cubic Co (No. 223) / MEAM (force field) / volume of the conventional unit cell (8 atoms): 89.50 Å³
tetragonal ordered InSb0.5P0.5 (No. 115) / PBE / unit cell volume: 124.9 Å³ / number of atoms in the cell: 4 / volume per atom: 31.23 Å³
Ni2Cu (C2/c) / EAM (force field) / unit-cell volume: 136.0 Å³ / number of formula units Z: 4
tetragonal FeNi5 (No. 123) / PBEsol / cell volume V: 63.03 Å³ / number of atoms in the cell: 6
Hf2NiCu (Amm2) / PBEsol / volume of the unit cell (Z = 2): 128.7 Å³
trigonal ordered Ga0.5Al0.5As (No. 164) / optB88-vdW / unit cell volume (4 atoms): 80.49 Å³
rhombohedral Sc3AlTe6 (No. 146) / r2SCAN / conventional cell volume (hexagonal axes, Z = 3): 891.3 Å³ / volume per atom: 29.71 Å³
CsTl2GaF6 (Cm) / HSE06 / cell volume V: 782.8 Å³ / number of formula units Z: 4